Simulation summary

Task: estimate the r²SCAN result for orthorhombic Na2S2O6·2H2O (Pnma).
Answer: unit-cell volume 723.2 Å³ and number of atoms in the cell 64

Task: estimate the r2SCAN+rVV10 result for scheelite-type H4NO4Tc.
Answer: unit-cell volume 419.6 Å³ and number of formula units Z 4

Task: estimate the SevenNet-0 (machine-learned potential) result for rhombohedral C2InO6Rb (R-3).
Answer: unit-cell volume (hexagonal axes) 447.6 Å³ and number of atoms in the cell 30

Task: estimate the PET-OMAD-S (machine-learned potential) result for orthorhombic PSbSr3 (Pmm2).
Answer: unit-cell volume (5 atoms) 198.7 Å³

Q: What does r²SCAN give for Sr3HgHf2Zr2O12 (P1)?
A: The unit-cell volume (20 atoms) is 271.2 Å³.

Q: What does r²SCAN give for orthorhombic HfLa2 (Immm)?
A: The unit-cell volume (6 atoms) is 182.4 Å³.

Q: What does r²SCAN give for orthorhombic UO3 (uranium(VI) oxide) (P212121)?
A: The unit-cell volume is 215.9 Å³ and the number of formula units Z is 4.

Task: estimate the r2SCAN+rVV10 result for tetragonal AlGaPoTe4 (I-4).
Answer: unit-cell volume (14 atoms) 452.5 Å³

Q: What does r²SCAN give for hexagonal AuErSn (P63mc)?
A: The unit-cell volume is 138.0 Å³ and the number of atoms in the cell is 6.

Q: What does r²SCAN give for cubic GeTe (germanium monotelluride) (F-43m)?
A: The unit-cell volume is 301.7 Å³, the number of formula units Z is 4 and the volume per atom is 37.71 Å³.

Task: estimate the HSE06 result for tetragonal Hf5Pd (P4/mmm).
Answer: unit-cell volume 127.5 Å³ and number of atoms in the cell 6

Task: estimate the PET-OMAD-S (machine-learned potential) result for trigonal MgSe2Sn (P-3m1).
Answer: unit-cell volume 94.61 Å³, number of formula units Z 1 and volume per atom 23.65 Å³